Simulation summary

BiCd₄O₁₀B₃ (space group Cm, no. 8) by r²SCAN → max. electronic part of the linear EO coefficient r 1.10 pm/V